DFT results

[hybrid DFT (HSE06)] kagome Fe3Sn2 (R-3m): spin moment of Fe = 3.04 μB [measured: ordered moment 2.02 μB (rhombohedral, for Fe, 4.2 K)]